{"formula": "Ti4AlSnC2", "sg": "P-6m2", "xc": "r²SCAN", "cell volume (8 atoms) [Å³]": 115.0, "volume per atom [Å³]": 14.37}
{"formula": "B5AsN4", "sg": "P1, #1", "xc": "r²SCAN+rVV10", "volume of the unit cell [Å³]": 776.0, "number of atoms in the cell": 80, "volume per atom [Å³]": 9.700}
{"formula": "calcium aluminum antimonide CaAl2Sb", "sg": "P4/mmm, #123", "xc": "r²SCAN", "conventional cell volume [Å³]": 90.03, "number of atoms in the cell": 4}
{"formula": "TiAg intermetallic", "sg": "R-3m, #166", "xc": "EAM (force field)", "volume of the unit cell (hexagonal axes) [Å³]": 106.1, "number of atoms in the cell": 6, "volume per atom [Å³]": 17.68}
{"formula": "marcasite FeTe2", "sg": "Pnnm", "xc": "r²SCAN+rVV10", "unit cell volume (Z = 2) [Å³]": 125.5, "volume per atom [Å³]": 20.91}
{"formula": "Ti5W4Al intermetallic", "sg": "P4/mmm, #123", "xc": "EAM (force field)", "unit-cell volume [Å³]": 168.5, "number of atoms in the cell": 10}
{"formula": "In2O (indium suboxide)", "sg": "Pn-3m, #224", "xc": "PBEsol", "cell volume V (Z = 2) [Å³]": 127.2, "volume per atom [Å³]": 21.20}
{"formula": "KNi2O4", "sg": "R-3m", "xc": "r²SCAN+U", "unit cell volume (hexagonal axes, Z = 6) [Å³]": 524.6}